First-principles data

Task: estimate the r2SCAN meta-GGA result for MgBi4O8 (P-1) (+2% biaxial strain in the (001) plane) (remark: without LO-TO splitting).
Answer: top optical phonon 546 cm⁻¹